Computed values

CdMgS2 (space group P-4m2)
functional: r2SCAN
electron density-of-states effective mass: 0.24 m_e
300 K effective density of conduction-band states N_C: 3e+18 cm^-3
energy separation between the two lowest conduction bands: 1.44 eV
effective hole mass: 1.3 m_e
m_h* (DOS): 2.9 m_e
effective density of states at the valence band edge at 300 K: 1.2e+20 cm^-3

C14H12N4O3 (space group P-1)
functional: r2SCAN+rVV10
electron density-of-states effective mass: 9.2 m_e
300 K effective density of conduction-band states N_C: 7e+20 cm^-3
energy separation between the two lowest conduction bands: 0.14 eV
effective hole mass: 6.9 m_e
m_h* (DOS): 5.8 m_e
effective density of states at the valence band edge at 300 K: 3.5e+20 cm^-3

PaLa3Na3S8 (space group R-3m)
functional: r2SCAN+rVV10
electron density-of-states effective mass: 0.67 m_e
300 K effective density of conduction-band states N_C: 1.4e+19 cm^-3
energy offset of the next same-spin conduction band: 0.16 eV
energy offset to the CBM of the other spin channel: 0.08 eV
m_h* (DOS): 10 m_e
effective density of states at the valence band edge at 300 K: 8.2e+20 cm^-3

SnCdAg2Se2S2 (space group Fmm2)
functional: r2SCAN+rVV10
electron density-of-states effective mass: 0.085 m_e
300 K effective density of conduction-band states N_C: 6.2e+17 cm^-3
energy separation between the two lowest conduction bands: 2.18 eV
effective hole mass: 0.53 m_e
m_h* (DOS): 1.1 m_e
effective density of states at the valence band edge at 300 K: 2.8e+19 cm^-3

C5H10N7NaO2 (space group P-1)
functional: r2SCAN+rVV10
electron density-of-states effective mass: 12 m_e
300 K effective density of conduction-band states N_C: 9.9e+20 cm^-3
energy separation between the two lowest conduction bands: 0.03 eV
effective hole mass: 6.4 m_e
m_h* (DOS): 7.1 m_e
effective density of states at the valence band edge at 300 K: 4.8e+20 cm^-3

ScSeCl (space group P42/mmc)
functional: r2SCAN+rVV10
electron density-of-states effective mass: 0.71 m_e
300 K effective density of conduction-band states N_C: 1.5e+19 cm^-3
energy separation between the two lowest conduction bands: 0.39 eV
effective hole mass: 0.93 m_e
m_h* (DOS): 2.8 m_e
effective density of states at the valence band edge at 300 K: 1.1e+20 cm^-3

Au2ZnF12 (space group C2/c)
functional: r2SCAN
electron density-of-states effective mass: 9.0 m_e
300 K effective density of conduction-band states N_C: 6.8e+20 cm^-3
energy separation between the two lowest conduction bands: 0.01 eV
effective hole mass: 9.2 m_e
m_h* (DOS): 16 m_e
effective density of states at the valence band edge at 300 K: 1.6e+21 cm^-3

Tl2BrCl (space group P4/mmm)
functional: r2SCAN+rVV10
electron density-of-states effective mass: 0.57 m_e
300 K effective density of conduction-band states N_C: 1.1e+19 cm^-3
energy separation between the two lowest conduction bands: 0.11 eV
effective hole mass: 0.41 m_e
m_h* (DOS): 0.65 m_e
effective density of states at the valence band edge at 300 K: 1.3e+19 cm^-3